film of monoclinic V2O5(001) on chalcopyrite ZnSnSb2(101)
functional: r²SCAN+rVV10
work of interfacial separation: 0.704 J m-2
shortest interfacial contact distance: 1.89 Å
interface dipole potential: 2.56 eV

Pt3Ni3V (P63/m)
functional: r²SCAN
N(E_F) including spin-orbit coupling: 1.03 per eV per atom
E_coh (SOC): 5.11 eV atom⁻¹